First-principles data

Calculations on bismuth vacancy (Va_Bi) diffusion in BiSb3Te6 in R-3m (ion charge: 3, path: the easiest) with HSE06 on a learned potential's paths yield a migration energy for hops restricted to the diffusing species' own sites of 1.63 eV.